{"formula": "Y₃Cu₃Sb₄(100) slab", "sg": "I4̄3d", "case": "terminated by half a plane of YCu over 2 Sb, from the bulk band edges", "xc": "r2SCAN", "surface ionization energy [eV]": 4.24}